Simulation summary

CuAgGeSe3 in Cc, no. 9; r2SCAN; volume of the unit cell (24 atoms) 564.1 Å³
NiMn in P-6m2; WC (remark: not the ground state; doubtful); cell volume (2 atoms) 20.68 Å³